Computed values

triclinic Ag2CdZn3Al2S8 in P1 was studied in DFT (PBEsol), where its unit cell volume equals 329.6 Å³ and its number of atoms in the cell equals 16.
monoclinic ZnSiPSb in Cc was studied in MACE-MPA-0 (machine-learned potential), where its conventional cell volume equals 373.7 Å³, its number of atoms in the cell equals 16 and its volume per atom equals 23.35 Å³.
Mg3ZnO4 in P4/nmm was studied in rigid-ion Morse (force field), where its cell volume V equals 150.6 Å³ and its number of formula units Z equals 2.
Ga3NAs2 in I-4m2 was studied in DFT-LDA, where its unit cell volume (Z = 2) equals 217.1 Å³ and its volume per atom equals 18.09 Å³.
Within PBE+D3(BJ), hexagonal InGaS2 in P63mc is found to have a volume of the unit cell of 190.4 Å³ and a number of formula units Z of 2.
tetragonal MgCu2GeSe4 in I-4 was studied in PET-OMat-S (machine-learned potential), where its cell volume equals 373.0 Å³, its number of atoms in the cell equals 16 and its volume per atom equals 23.31 Å³.
Within r2SCAN meta-GGA, tetragonal Sr2HgCd in P4/mmm is found to have a unit cell volume of 128.3 Å³ and a number of atoms in the cell of 4.
Within HSE06+D3, monoclinic AgCdGaTe3 in Cm is found to have a conventional cell volume (12 atoms) of 368.0 Å³.
Within HSE06 hybrid DFT, tetragonal Al4SnSb in P4/mmm is found to have a unit cell volume of 138.3 Å³ and a number of formula units Z of 1.
hexagonal LaPtCu4 in P-6m2 was studied in HISS+SOC, where its unit-cell volume equals 99.72 Å³ and its number of atoms in the cell equals 6.
reidite (ZrSiO4) in I41/a was studied in HSE06 hybrid DFT, where its unit cell volume equals 234.5 Å³ and its number of atoms in the cell equals 24.
monoclinic LuZnGaO4 in P2/m was studied in r2SCAN meta-GGA, where its volume of the unit cell equals 167.0 Å³ and its number of formula units Z equals 2.
Within HSEsol, monoclinic SiPN in Pm is found to have a cell volume V (6 atoms) of 83.22 Å³ and a volume per atom of 13.87 Å³.
trigonal AgCuF6 in P312 was studied in r2SCAN meta-GGA, where its volume of the unit cell (Z = 1) equals 94.79 Å³.
Sn4S2Se5Te in P3m1 was studied in rVV10, where its volume of the conventional unit cell equals 322.9 Å³, its number of atoms in the cell equals 12 and its volume per atom equals 26.91 Å³.
tetragonal InGa3 in I-42d was studied in r2SCAN+rVV10, where its unit cell volume (16 atoms) equals 324.6 Å³.
Within r2SCAN meta-GGA, cubic Cs6WAs4 in P-43m is found to have a unit cell volume of 580.6 Å³, a number of atoms in the cell of 11 and a volume per atom of 52.78 Å³.
Within r2SCAN meta-GGA, tetragonal Ni9CuAl2 in P4/mmm is found to have a cell volume V of 130.6 Å³ and a number of atoms in the cell of 12.
Within DFT (PBEsol), TiS in P63/mmc is found to have a cell volume of 57.10 Å³, a number of atoms in the cell of 4 and a volume per atom of 14.28 Å³.
Within r2SCAN+rVV10, orthorhombic BaNbO2N in Pmc21 is found to have a conventional cell volume (10 atoms) of 142.1 Å³.
Within SevenNet-l3i5 (machine-learned potential), LaCu in R-3m is found to have a volume of the unit cell (hexagonal axes, 12 atoms) of 313.2 Å³.
hexagonal V8GaC4 in P63/mmc was studied in r2SCAN meta-GGA, where its conventional cell volume equals 287.3 Å³, its number of formula units Z equals 2 and its volume per atom equals 11.05 Å³.
Within DFT (PBE), rutile niobium dioxide in P42/mnm is found to have a volume of the conventional unit cell (Z = 2) of 71.38 Å³.
monoclinic MgHgSe2 in C2/m was studied in PET-OMat-S (machine-learned potential), where its volume of the unit cell equals 366.7 Å³ and its number of formula units Z equals 4.